r²SCAN gives TiRhZnAl in F-43m a reflectance (450 nm) of 47 %, a reflectance (550 nm) of 54 %, a reflectance (633 nm) of 59 % and a reflectance (650 nm) of 59 %. r²SCAN predicts that cubic Co7NiSi16 in Fm-3m (calculated at 300 K) has a cubic forces at classical thermal displacements percent of harmonic of 16 and a four phonon percent of heat carrying phonons scattering of 4. WC predicts that tetragonal ScNbSi in P4/nmm has a density of states within about 0.4 eV of the Fermi level of 0.788 states/eV per atom. r²SCAN predicts that monoclinic Mg2Si2Bi3Sb in C2 has a lowest optical phonon at the zone centre (negative if imaginary) of 36.07 cm⁻¹. PET-MAD-S 1.6 (machine-learned potential) predicts that trigonal HgZn3S3Te in P3m1 has a lowest optical phonon at the zone centre (negative if imaginary) of 30.58 cm⁻¹. r2SCAN+U predicts that Hg2MnF8 in C2/m has an energy above hull of 6 meV/atom, a density of 6.87 g/cm³ and a formation energy with spin-orbit coupling of -2.031 eV/atom. r²SCAN gives 119Sn Mössbauer spectroscopy of monoclinic NaSn(AsO4)(CO3) in P2_1 an isomer shift against CaSnO3 or SnO2 (Sn) of 0.02 mm/s, a quadrupole splitting (Sn) of 0.44 mm/s, a field gradient Vzz (Sn) of -4.92 ×10²¹ V/m² and a field gradient's asymmetry (Sn) of 0.74. r2SCAN+rVV10 predicts that trigonal LiAlHO in P3 has a volume of 9.1 Å³ per atom. r²SCAN predicts that La3Ir in Pnma has a volume of 31.8 Å³ per atom. r2SCAN+rVV10 gives NaAg3Ti2Se6 in P31m a net magnetic moment of 0.00 μB per atom. HSE gives tetragonal Ca3Fe2O5Br2 in I4/mmm a largest spin moment on one atom of 4.224 μB. r2SCAN+rVV10 gives monoclinic OsSb2O7 in P2_1/c a density of 8.14 g/cm³, an energy above competing phases of 19 meV/atom, a cohesive energy of 4.78 eV/atom and a states at Fermi level of 0.08 per eV per atom. r2SCAN+rVV10 predicts that monoclinic Cs2B2S7 in C2/c has a distance to the next valence band of 0.00 eV. r2SCAN+rVV10 predicts that C7H5NO3S in P21/c has a volume of 10.6 Å³ per atom. r²SCAN gives hexagonal Mg3Au in P6_3/mmc a plasma frequency of 5.69 eV, a rms Fermi velocity of 9.55 ×10⁵ m/s, a resistivity times mean free path of 15.0 ×10⁻¹⁶ Ω m², a lowest plasma frequency of 4.61 eV, a highest plasma frequency of 6.17 eV and a resistivity times mean free path along best axis of 13.2 ×10⁻¹⁶ Ω m². GGA-PBEsol predicts that hexagonal Ir2Si in P-62m (at the lattice parameters of Pt2Si) has a lowest optical phonon at the zone centre (negative if imaginary) of -77.89 cm⁻¹.